First-principles data

* MoW₂Te₂S₄ in P3m1: r2SCAN+rVV10 unit cell volume (9 atoms) 188.5 Å³
* CuSn2Sb3 in Cm: PBEsol cell volume V (Z = 4) 744.5 Å³
* Mo (molybdenum): r2SCAN conventional cell volume 31.36 Å³, number of atoms in the cell 2, volume per atom 15.68 Å³
* Ni₃K₄F₁₂ in I4/mmm: r2SCAN+U unit cell volume (Z = 2) 510.3 Å³
* ScRbTe₂ in R3m: r2SCAN unit-cell volume (hexagonal axes) 413.0 Å³, number of formula units Z 3
* Zn₂CuLa in Cmcm: PBE volume of the unit cell (16 atoms) 311.8 Å³
* Sb2STeSe in P2/m: rVV10 cell volume V 291.2 Å³, number of atoms in the cell 10
* SnCo₂Ni₅ in I4/mmm: r2SCAN conventional cell volume (Z = 2) 186.2 Å³